At the PBEsol level, MoV₂TaC₄ (R3m) shows a lowest Γ-point phonon frequency excluding acoustic modes (imaginary reported as negative) of 88.90 1/cm.

At the HSE06 level, Sr4Fe3MoO12 (Im-3m) shows a maximum absolute site-projected moment within Fe spheres of 3.95 μB and a maximum absolute site-projected moment within O spheres of 0.12 μB.